Calculated properties

Within DFT (r2SCAN), OsBe4Si (F-43m) is found to have a volumetric mass density of 7.82 g/cm^3, an energy above the convex hull of competing phases of -56 meV atom⁻¹, a cohesion energy of 5.02 eV atom⁻¹ and a density of states at the Fermi level of 0.00 per eV per atom.